DFT results

Crystal	Symmetry	expt.	Functional	Remark	Ratio of bulk to shear moduli (K/G)	P-wave velocity V$_P$ [km s⁻¹]	Shear-wave speed c$_s$ [km s⁻¹]	Average speed of sound [km s⁻¹]	Debye temp. [K]	Lower limit of lattice thermal conductivity [W/mK]
orthorhombic CuTa$_2$O$_6$	No. 47	-	DFT-r2SCAN	-	1.89	6.38	3.55	3.95	517	1.4
(C$_3$H$_5$ON$_2$)(NO$_3$)	No. 9	-	r²SCAN+rVV10	-	1.99	4.42	2.42	2.70	387	1.2
Mg$_2$Ni	No. 140	Mg2Ni (P6222): Debye temperature 420 K (Ni-site Debye temperature only, from gamma-ray scattering, nuclear resonant photon scattering)	DFT-r2SCAN	metallic, and in good metals electrons carry most of the heat	2.00	5.65	3.10	3.45	401	1.0
Cs$_3$In$_2$Cl$_9$	No. 167	-	r²SCAN+rVV10	-	1.81	2.89	1.63	1.81	175	0.36